| Compound | Theory | Remark | Electron barrier [eV] | Hole barrier [eV] |
|---|---|---|---|---|
| YNi/AlGaN2(0001) | r2SCAN with HSE06 band edges | this method failed its lab check | 1.00 | 3.19 |
| cubic AuZn(110)/chalcopyrite AgGaTe2(110) stack | r2SCAN+rVV10 with HSE06 band edges | this method failed a lab check: a barrier's change between two metals on one substrate | 0.46 | 0.59 |